First-principles data

DFT (PBEsol) gives WTi2VO8 (P2/m) (remark: another spin order may be lower) a total spin moment of 2.09 μB per formula unit. r2SCAN meta-GGA predicts that CsRbF₂ (cesium rubidium fluoride) (R3̄m, no. 166) has a total spin moment of 0.00 μB per formula unit. LAK gives L10-ordered GaMn (remark: other calculations of this phase find no net moment) a total spin moment of 2.85 μB per formula unit. DFT (PBEsol) predicts that Ba3Ru2O8 (R-3m) (remark: another spin order may be lower) has a total spin moment of 2.00 μB per formula unit. DFT (PBEsol) gives Mn2ZnO4 (I41/a) (remark: not the ground state) a total spin moment of 7.97 μB per formula unit. r2SCAN meta-GGA gives PbScAlS₄ (lead scandium aluminum sulfide) (C2/m, no. 12) a total spin moment of 0.00 μB per formula unit. r²SCAN+rVV10 predicts that Cs₂K₃Zn₅As₅ (cesium potassium zinc arsenide) (Amm2, no. 38) has a total spin moment of 0.00 μB per formula unit. HSEsol gives CaSnAs₂ (calcium tin arsenide) (I4̄2d, no. 122) a total spin moment of 0.00 μB per formula unit.